Computed values

We ran DFT (r2SCAN) on ordered Na1.5Li0.5ZnSiS4 in P-4 and found that its average volume per atom is 22 A^3/atom.
When Cu2MgGeTe4 in I-42m is calculated with hybrid DFT (HSE06), the computed Eg^dir is 0.95 eV, the computed energy gap including spin-orbit interaction is 0.67 eV and the computed direct gap Eg,dir with spin-orbit coupling included is 0.72 eV.